Calculated properties

Ba₃Br₅Cl [No. 38]; r2SCAN; conventional cell volume (18 atoms): 606.1 Å³
AuPbSb [No. 194]; PBEsol; unit cell volume (6 atoms): 158.0 Å³
Hf2MoZn2 [Cmmm]; PET-MAD-S 1.6 (machine-learned potential); unit cell volume (10 atoms): 175.8 Å³
Mg2MnAs2 [Ibam]; PBE; cell volume V (20 atoms): 387.8 Å³
C15 CaPd₂ [No. 227]; r2SCAN; cell volume V (24 atoms): 453.0 Å³; volume per atom: 18.88 Å³
LaZnGa [Imm2]; r²SCAN+D3(BJ)+SOC; unit cell volume: 263.7 Å³; number of atoms in the cell: 12; volume per atom: 21.97 Å³
CaBiAlO₄ [No. 12]; PBEsol; unit-cell volume (Z = 4): 434.5 Å³
LaPtSb [No. 216]; r2SCAN; volume of the conventional unit cell: 319.4 Å³; number of formula units Z: 4
InMoO₃ [No. 12]; r²SCAN+rVV10; volume of the conventional unit cell: 317.0 Å³; number of formula units Z: 4
Ag2Bi2ZrO4Se2 [I4/mmm]; PBEsol; unit-cell volume: 356.5 Å³; number of formula units Z: 2; volume per atom: 16.21 Å³
Ca2OCl2 [R-3m]; r²SCAN+rVV10; conventional cell volume (hexagonal axes, 15 atoms): 311.6 Å³
Nb₆Cu₄Ga₃ [No. 12]; r2SCAN; unit-cell volume: 389.7 Å³; number of atoms in the cell: 26
Li₅Tl₃Br₁₂ [No. 1]; r²SCAN+rVV10; cell volume V: 535.6 Å³; number of atoms in the cell: 20
MoPtCo [P21/m]; MACE-MPA-0 (machine-learned potential); volume of the conventional unit cell: 82.86 Å³; number of formula units Z: 2
EuTa₂Os₄Si₂ [No. 139]; r2SCAN; conventional cell volume (18 atoms): 306.5 Å³
Fe5Co2Ni3 [P2/m]; EAM (force field); cell volume: 113.6 Å³; number of formula units Z: 1; volume per atom: 11.36 Å³
Al₂Hf₂O₇ [No. 12]; r2SCAN; volume of the unit cell: 267.6 Å³; number of formula units Z: 2
LaFeSc2O6 [I-42m]; PBEsol (remark: not the ground state); unit cell volume (Z = 2): 239.8 Å³
Cs₂SiCl₅F [No. 107]; r2SCAN; cell volume V: 525.5 Å³; number of atoms in the cell: 18; volume per atom: 29.19 Å³
Cd₂ZnS₃ [No. 156]; PBE+D3; volume of the conventional unit cell: 140.0 Å³; number of atoms in the cell: 6; volume per atom: 23.33 Å³
CdHgSeTe [No. 156]; Stillinger-Weber (force field); conventional cell volume (4 atoms): 123.6 Å³
Hf₂VTa₂C₅ [No. 8]; PBEsol; volume of the unit cell: 219.9 Å³; number of formula units Z: 2; volume per atom: 10.99 Å³
SnSiO4 [P2]; rigid-ion Morse (force field); cell volume: 265.7 Å³; number of atoms in the cell: 18; volume per atom: 14.76 Å³
Zr₄RuGa [No. 124]; PBEsol; unit cell volume: 236.4 Å³; number of atoms in the cell: 12; volume per atom: 19.70 Å³
ZrCo2P2 [P-3m1]; WC; unit cell volume: 69.02 Å³; number of atoms in the cell: 5
Zn₂Hg₂SeTe₃ [No. 8]; Stillinger-Weber (force field); unit cell volume: 468.4 Å³; number of formula units Z: 2
Sc₂CSe [No. 160]; r2SCAN; cell volume V (hexagonal axes): 254.8 Å³; number of formula units Z: 3
Rh₃MnAs₄ [No. 6]; MACE-MPA-0 (machine-learned potential); volume of the conventional unit cell: 126.6 Å³; number of atoms in the cell: 8; volume per atom: 15.82 Å³
MgNiN [No. 123]; PET-OMat-S (machine-learned potential); conventional cell volume: 35.22 Å³; number of atoms in the cell: 3; volume per atom: 11.74 Å³
SrH2 [Fm-3m]; r2SCAN; unit cell volume: 201.0 Å³; number of atoms in the cell: 12; volume per atom: 16.75 Å³
NaTl2CrF6 [Fm-3m]; r²SCAN+U; volume of the conventional unit cell: 596.4 Å³; number of formula units Z: 4
ZrRuIr₂ [No. 123]; r2SCAN; conventional cell volume (4 atoms): 61.60 Å³